DFT results

formula & symmetry & system & theory & result \\
\hline
ZnSiTeO$_6$ & P$\bar{3}$1c, no. 163 & at 600 K & r2SCAN & a-axis phonon thermal conductivity κ$_{ph}$ 4.5 W/mK; κ$_L$,b 4.5 W/mK; κ$_{ph}$ ∥ c 2.8 W/mK \\
CdSeO3 & Pnma & at 600 K & r2SCAN & lattice thermal conductivity (k$_L$) 2.0 W/mK; lattice thermal conductivity κ$_{pure}$ of isotopically pure material 2.1 W/mK; lattice thermal conductivity including grain-boundary scattering (100 nm grains) 1.8 W/mK; lattice component of thermal diffusivity 0.72 mm²/s; C$_V$ 2.83 MJ/(m³ K); C$_v$-weighted anharmonic phonon linewidth as % of frequency 7.3 \\
Ba$_3$In$_2$P$_4$ & C2/c, no. 15 & at 300 K & r²SCAN+rVV10 & a-axis phonon thermal conductivity κ$_{ph}$ 1.7 W/mK; κ$_L$,b 1.6 W/mK; κ$_{ph}$ ∥ c 1.4 W/mK \\
spinel Co$_2$FeS$_4$ & - & at 300 K & r2SCAN & lattice thermal conductivity (k$_L$) 15 W/mK; lattice thermal conductivity κ$_{pure}$ of isotopically pure material 15 W/mK; lattice thermal conductivity including grain-boundary scattering (100 nm grains) 8.2 W/mK; lattice component of thermal diffusivity 6.5 mm²/s; C$_V$ 2.34 MJ/(m³ K); C$_v$-weighted anharmonic phonon linewidth as % of frequency 0.62 \\